Simulation summary

Within BEEF-vdW, D0c Pt$_{3}$Al is found to have a unit-cell volume of 245.2 Å³ and a number of formula units Z of 4.

KV$_{8}$O$_{20}$ [Pmm2] was studied in r2SCAN+U, where its unit cell volume (29 atoms) equals 391.5 Å³.

Within r2SCAN-L, LaRhPb$_{3}$ [I4mm] is found to have a unit cell volume of 280.7 Å³ and a number of atoms in the cell of 10.

Within rVV10, ZrSnS$_{4}$ [P2/m] is found to have a unit cell volume of 141.0 Å³, a number of formula units Z of 1 and a volume per atom of 23.50 Å³.

Within PBEsol, Ba$_{4}$SiGeS$_{4}$Se$_{4}$ [Pm] is found to have a cell volume V of 391.0 Å³ and a number of formula units Z of 1.

Al$_{2}$S$_{3}$ [R$\bar{3}$] was studied in PET-MAD-S 1.6+D3(BJ) (machine-learned potential), where its volume of the unit cell (hexagonal axes) equals 522.9 Å³ and its number of atoms in the cell equals 30.

Within rev-vdW-DF2, Sn2SbTe [R-3m] is found to have a unit cell volume (hexagonal axes) of 365.2 Å³ and a number of formula units Z of 3.

SnGe3Pb6 [I-4m2] was studied in PET-OMAD-S (machine-learned potential), where its unit cell volume equals 696.4 Å³, its number of formula units Z equals 2 and its volume per atom equals 34.82 Å³.